{"formula": "PSnF7", "sg": "P-1, No. 2", "xc": "r²SCAN+rVV10+SOC", "remark": "doubtful", "reciprocal of the direction-averaged inverse hole effective mass [m₀]": 3.875}
{"formula": "LuFeC", "sg": "P42/mmc, No. 131", "case": "double counting: fixed, bands: r2scan, kelvin: 600", "xc": "r²SCAN+DMFT at 600 K with a fixed double counting", "magnetic-ion character at the poorer band edge in DMFT, set to 0 if gapless or if a wide band determines the gap [%]": 0.00}
{"formula": "La6MoO12", "sg": "R-3", "case": "+0.75% biaxial strain in the (10-10) plane", "xc": "HSEsol", "theoretical lowest direct band-gap energy E_dir [eV]": 3.733}
{"formula": "Fm-3m Fe3Si(111) on P63/mmc Sc2O2S(0001)", "xc": "r²SCAN+rVV10 with HSE06 band edges", "remark": "this method failed a lab check: a barrier's change between two metals on one substrate", "electron barrier height [eV]": 0.71, "hole barrier height [eV]": 2.54}